Simulation summary

[MACE-MPA-0 (machine-learned potential)] Pb2Si5C5Sn2 (#160): volume = 17.6 Å³/atom